HSE06+SOC run on antiperovskite Sr3PN in #221 finished: intrinsic thermopower at 600 K with a scattering rate proportional to the density of states = -548 μV K⁻¹, intrinsic thermopower at 900 K with a scattering rate proportional to the density of states = -414 μV K⁻¹
DFT-r2SCAN run on AgLaCaSe2S in #63 finished: r2SCAN band gap without spin-orbit coupling = 1.82 eV
r2SCAN+rVV10 run on YCrO3 (110) deposited on MgCN2 (01-12) finished: work of separation (WoS) = 0.96 J m⁻², shortest distance across the interface = 2.01 angstrom, dipole-induced potential shift at the interface = 0.31 eV
r2SCAN+rVV10 run on HfTiSbSe6 in C2/m finished: average volume per atom = 25 A^3/atom